First-principles data

Crystal  Symmetry  Case  Method  Result  lab value
Ba2CdNpS5  #36  -  r2SCAN+rVV10  band centre from the valence band top (filled shells, Np 5f) -0.78 eV; electrons per atom (filled shells, S 3p) 5.0; band centre from the valence band top (filled shells, S 3p) -1.84 eV  -
U2NiZnSn2  #187  +2% biaxial strain parallel to (0001)  SevenNet-l3i5 (machine-learned potential)  energy relative to the unstrained cell 9.919 meV/atom; mean in-plane stress, positive in tension 3.933 GPa  -
Y4AgAl3  P4/mmm  -  r2SCAN  nearest neighbours (Y–Al) 3.12 Å; nearest neighbours (Y–Ag) 3.14 Å  -
Ru12AlGa2  I4/m  -  r2SCAN  volume 13.7 Å³ per atom  -
BaCuB2O5  #5  double counting: fixed, bands: r2scan, kelvin: 600  r2SCAN+DMFT at 600 K with a fixed double counting  magnetic ions' share of the states at the poorer edge of the gap by DMFT, taken as 0 if there is no gap or a wide band sets it 32 %  -
ordered Ac2NOBr0.5Cl0.5  #8  -  r2SCAN  density 7.466 g/cm³; mean distance to the nearest neighbour 2.632 Å; lattice constant a 17.15 Å; lattice constant b 4.237 Å; lattice constant c 7.337 Å; β of the conventional cell 115.3 °  -
LiAl2TaO6  #58  -  LDA  mean electron effective mass 1.45 electron masses  -
BaAgSb  #194  for T = 300 K  r2SCAN+rVV10  frequency below which heat is carried in 100 nm grains (50%) 49 cm-1; frequency below which heat is carried in 100 nm grains (90%) 87 cm-1  -
La4IrSn  #15  -  r2SCAN  reflectance (450 nm) 47 %; reflectance (550 nm) 52 %; reflectance (633 nm) 55 %; reflectance (650 nm) 55 %  -
monoclinic FePO4  -  -  r2SCAN+U shifted to the HSE06 gap  refractive index at long wavelengths 1.73; electronic permittivity 2.99; refractive index at 589 nm 1.78; birefringence at long wavelengths 0.025; birefringence at 589 nm 0.031; Abbe number 19  FePO4 (heterosite, Pnma): refractive index 1.86 (at 589 nm, least principal value, natural mineral, may contain Mn)
NaCoF3  Pnma  -  r2SCAN+U  mean spins with what they induce (Co) 3 μB  -
SrMgIr2Si  #129  -  r2SCAN  interband ε2 (0.5 eV) 36; interband ε2 (0.75 eV) 31; interband ε2 (1 eV) 26; interband ε2 (1.25 eV) 20; interband ε2 (1.5 eV) 19; interband ε2 (2 eV) 20  -
Ta4Ru  #87  -  r2SCAN  resistivity times mean free path along worst axis 13.9 ×10⁻¹⁶ Ω m²  -
AgGaGeSe4  #82  -  r2SCAN+rVV10  mean electron effective mass 0.20 electron masses  -
YSeH  #187  -  HSE06+BSE  median energy of the optical transitions 4.904 eV  -
BeCdGe2As4  I-4  -  r2SCAN  density 5.23 g/cm³; energy above competing phases 39 meV/atom  -